Sr2ZnTeO6 (C2/m)
functional: r²SCAN
net moment: 0.00 μB/formula unit

Ta3Ru4Ir2B6 (P1)
functional: r²SCAN
net moment: 0.00 μB/formula unit

RuCoAl (Cmcm)
functional: GGA-PBEsol
remark: another spin order may be lower
net moment: 1.92 μB/formula unit

Cs2NpI5Br (I4mm)
functional: r²SCAN+rVV10
net moment: 0.00 μB/formula unit